| Crystal | Symmetry | System | experiment | Theory | Remark | Result |
|---|---|---|---|---|---|---|
| Ni3AuIn2 | I4mm | - | - | PBE | doubtful: it includes the strain energy of another functional's geometry | energy of formation -0.01 eV per atom |
| chabazite-type SiO2 with 6 bridging CF2 groups | - | - | - | PBE-D4 | - | static permittivity 3.22; binding of H2O 35.3 kJ/mol; density 1.82 g/cm³ |
| CsNaMnF6 | F-43m | - | - | PBE+U | - | mean electron mass 3.81 electron masses |
| CsCr3Bi5 | Amm2 | - | - | r²SCAN | - | largest atomic moment 3.46 μB; magnetisation 0.00 T; size of the spin polarisation at Fermi level 0.0 %; lead of parallel spins over the best other order -118 meV per magnetic atom |
| Hf2Rh | I4/mcm | - | - | r²SCAN | - | density 13.09 g/cm³; energy above competing phases 47 meV/atom; cohesive energy 6.65 eV/atom; states at Fermi level 1.12 per eV per atom |
| LiPtH2 | R-3m, No. 166 | - | - | PBEsol | - | volume 8.4 Å³ per atom |
| Pb3Bi2Si3O12 | P63/m, No. 176 | - | - | DD-r2SCANH with spin-orbit coupling | - | calculated band gap 4.66 eV |
| KOs2O6 | P4/mmm, No. 123 | - | - | PBE | - | density 7.57 g/cm³; energy above competing phases 106 meV/atom; cohesive energy 5.17 eV/atom |
| InGa3P4 | R3m | - | - | LDA | doubtful: it includes the strain energy of another functional's geometry | energy of formation -0.33 eV per atom |
| cubic boron arsenide | - | +4.5% [111] uniaxial strain, lateral dimensions fixed | - | PBEsol | - | mean electron mass 0.32 electron masses |
| iridium oxide | P-3m1, No. 164 | - | IrO2 (P42/mnm): formation enthalpy -242.7 kJ/mol (298.15 K) | r²SCAN | - | energy of formation -0.65 eV per atom |
| tin dioxide | P42/nmc, No. 137 | keeping the ZrO2 lattice | - | vdW-DF-cx | - | lowest optical phonon at the zone centre (negative if imaginary) 86.66 cm⁻¹ |
| CrV2O3 | P4/mmm, No. 123 | spin-paired calculation | - | PBE | - | density 5.70 g/cm³; cohesive energy 5.82 eV/atom; states at Fermi level 0.80 per eV per atom |
| Rb2RhCl4F | P4/mmm, No. 123 | - | - | r2SCAN+rVV10 | - | density 3.36 g/cm³; energy above competing phases 56 meV/atom; cohesive energy 3.49 eV/atom |
| Ca4YO(BO3)3 | Cm | - | - | GW (G0W0 from r2SCAN) | - | calculated band gap 7.37 eV |
| magnesium iodate | P21, No. 4 | - | - | PBE0 | - | calculated band gap 5.90 eV |
| KIn(CN2)2 | C2/c, No. 15 | - | - | HSE06 | - | calculated least direct gap 4.09 eV |
| KRhSnBr6 | P1, No. 1 | - | - | vdW-DF-cx | - | density 4.71 g/cm³ |
| Ca2VN3 | C2/c, No. 15 | - | - | HSE06 | - | calculated band gap 2.75 eV |
| zirconium diiodide | Pnma, No. 62 | - | ZrI2 (α (β-MoTe2 type), P21/m): band gap 0.1 eV (approximate, electrical) | HSE06 | - | calculated band gap 0.67 eV |
| Cu(NO3)2 | P-1 | - | - | r2SCAN+rVV10 | - | density 3.12 g/cm³; cohesive energy 3.84 eV/atom |
| ZnHgI4 | P-4m2, No. 115 | - | - | PET-OMat-S+D3(BJ) (machine-learned potential) | - | shear modulus (Hill average) 6.91 GPa; Young's modulus (Hill average) 17.91 GPa; elastic constant C11 37.18 GPa; elastic constant C12 3.18 GPa; elastic constant C13 10.25 GPa; elastic constant C33 16.12 GPa |
| Sc4BiSb3 | Pm-3m, No. 221 | - | - | PBEsol | doubtful: the k-mesh, or the interpolation on it, may be too coarse | mean linear thermal expansion coefficient at 300 K 11.29 10⁻⁶/K; mean Grüneisen parameter at 300 K 1.495 |
| RhPS | Pmn21, No. 31 | - | - | GW (G0W0 from r2SCAN) | - | calculated band gap 1.24 eV |